Simulation summary

## Ca2MnO4 (I4/mmm)
r²SCAN results
cell volume V (14 atoms): 160.3 Å³

## β-CdP2 (P43212)
PET-OMAD-S+D3(BJ) (machine-learned potential) results
cell volume V: 529.5 Å³
number of atoms in the cell: 24
volume per atom: 22.06 Å³

## MgCd4Se2Te3 (I-4m2)
SevenNet-0 (machine-learned potential) results
cell volume V: 660.4 Å³
number of formula units Z: 2

## As<sub>2</sub>Se<sub>3</sub> (No. 166)
PBE+D4 results
cell volume V (hexagonal axes): 335.8 Å³
number of atoms in the cell: 15

## Mg<sub>4</sub>La<sub>4</sub>CdHg<sub>3</sub>In<sub>4</sub> (No. 215)
r²SCAN results
cell volume V (16 atoms): 419.5 Å³

## Pt<sub>5</sub>Ag (No. 65)
r²SCAN results
cell volume V: 186.2 Å³
number of atoms in the cell: 12
volume per atom: 15.51 Å³

## CdGeN<sub>2</sub> (No. 166)
r²SCAN results
cell volume V (hexagonal axes, Z = 3): 196.8 Å³

## Co<sub>10</sub>SnB<sub>3</sub> (No. 225)
r²SCAN results
cell volume V (112 atoms): 1145 Å³

## CuNb2HSe2S2 (Pmma)
HSE06+D3 results
cell volume V (Z = 2): 252.6 Å³
volume per atom: 15.79 Å³

## SiO<sub>2</sub> (No. 46)
GGA-PBEsol results
cell volume V: 437.0 Å³
number of formula units Z: 8
volume per atom: 18.21 Å³

## Cd<sub>2</sub>Zn<sub>2</sub>STe<sub>3</sub> (No. 38)
DFT-LDA results
cell volume V (16 atoms): 447.4 Å³

## PtGeSe (No. 29)
r2SCANh results
cell volume V: 220.6 Å³
number of formula units Z: 4

## VMn<sub>2</sub>B<sub>4</sub> (No. 71)
r²SCAN results
cell volume V (14 atoms): 114.1 Å³

## Tl4CdHgSe4 (P2/m)
GGA-PBEsol results
cell volume V (10 atoms): 287.7 Å³

## Y<sub>2</sub>PdMn<sub>3</sub>Ga<sub>4</sub> (No. 115)
GGA-PBEsol results
cell volume V (Z = 1): 174.7 Å³

## In4GaAs2P3 (I-4m2)
r²SCAN results
cell volume V: 513.4 Å³
number of atoms in the cell: 20

## InAgO (No. 111)
MACE-MPA-0 (machine-learned potential) results
remark: doubtful: it relaxed to a cell whose proportions differ from the given one's by over 8%
cell volume V: 246.9 Å³
number of formula units Z: 4
volume per atom: 20.57 Å³

## Cs<sub>3</sub>Bi<sub>2</sub>I<sub>6</sub>Cl<sub>3</sub> (No. 164)
r2SCAN+rVV10 results
cell volume V: 583.2 Å³
number of atoms in the cell: 14
volume per atom: 41.66 Å³

## Sc<sub>2</sub>Pd<sub>4</sub>SnGe (No. 123)
GGA-PBEsol results
cell volume V: 131.0 Å³
number of atoms in the cell: 8

## Pb<sub>4</sub>S<sub>2</sub>SeTe (No. 99)
r²SCAN results
cell volume V: 239.7 Å³
number of formula units Z: 1
volume per atom: 29.96 Å³

## ScCuAg (I4mm)
HSE results
cell volume V (6 atoms): 102.6 Å³

## HfTaTi<sub>2</sub>O<sub>8</sub> (No. 47)
r²SCAN results
cell volume V: 136.7 Å³
number of formula units Z: 1

## TiZn<sub>2</sub> (No. 227)
r²SCAN results
cell volume V (24 atoms): 355.9 Å³
volume per atom: 14.83 Å³

## BaPtAl<sub>2</sub> (No. 160)
MS2 results
cell volume V (hexagonal axes, Z = 3): 302.8 Å³
volume per atom: 25.24 Å³

## Y<sub>6</sub>As<sub>5</sub>Bi (No. 12)
MACE-MPA-0 (machine-learned potential) results
cell volume V (Z = 2): 623.9 Å³

## MgZnO<sub>2</sub> (No. 6)
rigid-ion Morse (force field) results
cell volume V: 189.6 Å³
number of atoms in the cell: 16
volume per atom: 11.85 Å³

## Ta<sub>2</sub>Co<sub>3</sub>Cu<sub>3</sub> (No. 8)
EAM (force field) results
cell volume V: 198.4 Å³
number of atoms in the cell: 16
volume per atom: 12.40 Å³

## Zr<sub>2</sub>VSe<sub>3</sub>Te<sub>3</sub> (No. 156)
PBE+D3(BJ) results
cell volume V (9 atoms): 220.7 Å³

## C<sub>6</sub>H<sub>10</sub>N<sub>8</sub>S<sub>2</sub> (No. 15)
r2SCAN+rVV10 results
cell volume V: 1054 Å³
number of formula units Z: 4

## Au<sub>2</sub>GeSb (No. 59)
r²SCAN results
cell volume V (8 atoms): 173.5 Å³
volume per atom: 21.68 Å³

## Li<sub>3</sub>PSO<sub>3</sub> (No. 8)
GGA-PBEsol results
cell volume V: 188.5 Å³
number of atoms in the cell: 16
volume per atom: 11.78 Å³

## Sn<sub>5</sub>Si<sub>3</sub> (No. 215)
GFN1-xTB (tight binding) results
cell volume V: 231.4 Å³
number of formula units Z: 1